{"formula": "trigonal CsCuZnF6", "sg": "P312", "xc": "r2SCAN", "unit cell volume (9 atoms) [Å³]": 156.3, "volume per atom [Å³]": 17.37}
{"formula": "tetragonal ZrCo2Ge3", "sg": "I4/mmm", "xc": "PBEsol", "unit cell volume (24 atoms) [Å³]": 358.7}
{"formula": "hexagonal CdS", "sg": "P63/mmc", "xc": "PBEsol", "unit cell volume [Å³]": 80.50, "number of atoms in the cell": 4}
{"formula": "cubic Sc3FeN", "sg": "Pm-3m", "xc": "PET-OMat-S (machine-learned potential)", "unit cell volume (Z = 1) [Å³]": 84.03, "volume per atom [Å³]": 16.81}
{"formula": "orthorhombic K2NaVO4", "sg": "Ccc2", "xc": "r2SCAN", "unit cell volume [Å³]": 517.1, "number of formula units Z": 4}
{"formula": "rhombohedral Sn2SSe", "sg": "R-3m", "xc": "TPSS", "unit cell volume (hexagonal axes, 12 atoms) [Å³]": 311.5}
{"formula": "AlB2-type CrB2", "sg": "P6/mmm", "xc": "r2SCAN", "remark": "doubtful", "unit cell volume [Å³]": 23.56, "number of atoms in the cell": 3, "volume per atom [Å³]": 7.853}
{"formula": "Ca2In3Sn3", "sg": "Pmmm", "xc": "r2SCAN", "unit cell volume (8 atoms) [Å³]": 209.7}
{"formula": "tetragonal Hf4CoGa", "sg": "P4/mcc", "xc": "r2SCAN", "unit cell volume (Z = 2) [Å³]": 225.6}
{"formula": "rhombohedral CuTiS2", "sg": "R3m", "xc": "PBEsol", "unit cell volume (hexagonal axes) [Å³]": 189.0, "number of atoms in the cell": 12}
{"formula": "tetragonal NdCo4B4", "sg": "P42/n", "xc": "r2SCAN", "unit cell volume [Å³]": 186.5, "number of atoms in the cell": 18}
{"formula": "monoclinic Rb2KInI4", "sg": "P2/m", "xc": "r2SCAN", "unit cell volume (8 atoms) [Å³]": 377.4, "volume per atom [Å³]": 47.18}
{"formula": "orthorhombic Sr2MgSb2", "sg": "Cmc21", "xc": "PBEsol", "unit cell volume [Å³]": 660.4, "number of atoms in the cell": 20, "volume per atom [Å³]": 33.02}
{"formula": "orthorhombic CsHg2GaSe4", "sg": "I222", "xc": "HSE06", "unit cell volume [Å³]": 547.5, "number of formula units Z": 2, "volume per atom [Å³]": 34.22}
{"formula": "tetragonal ZrAu2", "sg": "I4/mmm", "xc": "PET-OMat-S (machine-learned potential)", "unit cell volume (Z = 2) [Å³]": 114.3}
{"formula": "RuPdSb", "sg": "F-43m", "xc": "PBEsol", "unit cell volume (12 atoms) [Å³]": 218.1, "volume per atom [Å³]": 18.18}